DFT results

According to r2SCAN, LuZr₃Al₈ (P3m1) has a density of states within about 0.4 eV of the Fermi level of 0.387 states/eV per atom.
At the rev-vdW-DF2 level, Pt substituting for Au in BaAuGe (P213) (12.5% Pt) shows a density of states within about 0.4 eV of the Fermi level of 0.487 states/eV per atom.
According to r2SCAN+rVV10, Hf₂Ge (I4/mcm) has a density of states within about 0.4 eV of the Fermi level of 0.372 states/eV per atom.
According to SOGGA, MgZr₂Pt₉ (P4/mmm) has a density of states within about 0.4 eV of the Fermi level of 0.519 states/eV per atom.